DFT results

With r2SCAN, we obtain for BiPdSbO6 (P-31c, trigonal) (calculated at 600 K) an upper cut-off frequency enclosing 50% of the integrated spectral thermal conductivity κ(ω) of 65 cm⁻¹ and an upper cut-off frequency enclosing 90% of the integrated spectral thermal conductivity κ(ω) of 247 cm⁻¹.

With r²SCAN+rVV10, we obtain for CaLa2Se4 (I-42d, tetragonal) (calculated at 600 K) a median mean free path of heat-carrying phonons of 7.0 nm, a thermal-conductivity-weighted median phonon group velocity of 2.1 km s⁻¹ and a median heat-carrier lifetime of 2.5 ps.

Calculations on Li2FeGeO4 (Pmn2_1, orthorhombic) with r²SCAN+U yield a TN of 8.5 K, a mean-field transition temperature TMF of 15 K, a Curie–Weiss temperature of -15 K, a magnon bandwidth W of 2.4 meV, a max. magnon speed of 1.3 km s⁻¹ and a smallest spin wave velocity of 0.42 km s⁻¹.

With r²SCAN+rVV10, we obtain for Te2SeO7 (Pmn2_1, orthorhombic) (calculated at 300 K) a lattice thermal conductivity along the a axis within a single 100 nm grain of 1.1 W/(m·K), an intragranular κ_lat along the b axis (grain size 100 nm) of 1.1 W/(m·K) and a κL ∥ c (within one 100 nm grain) of 1.9 W/(m·K).

Calculations on KLi2LaCl6 (R3) with r²SCAN+rVV10 yield an energy above hull (E_hull) of 73 meV/atom, an atomization energy per atom of 4.03 eV atom⁻¹ and a mass density of 2.79 g/cm³.

Calculations on Nb4FeBi2 (I4/mcm, tetragonal) with r2SCAN yield a bulk modulus of 110 GPa.

With r2SCAN, we obtain for Mn2Bi (P4/nmm, tetragonal) (remark: not the ground state) a lowest zone-center optical phonon frequency (negative if imaginary) of 54.83 cm⁻¹.

With r2SCAN, we obtain for Zr2AuIn2 (P-4m2, tetragonal) a volume per atom of 22 A^3/atom.